Computed values

Formula, Symmetry, System, Method, Result
CoNi2Pd, P4/mmm, -, DFT-r2SCAN, energy above the hull (EAH) 51 meV per atom; energy of cohesion 4.50 eV/atom; D(EF) 0.89 per eV per atom; Sommerfeld parameter γ from the bare DOS at EF 8.36 mJ/(mol K²); calculated density 9.98 g/cm³
Zr3Ti2TaO, "Fd-3m, no. 227", element: Ta, "a learned potential, harmonic, at constant volume, without any electrons' part, on a structure that the potential relaxed and DFT didn't", MLIP harmonic CV(298 K) 161.0 J/(mol K)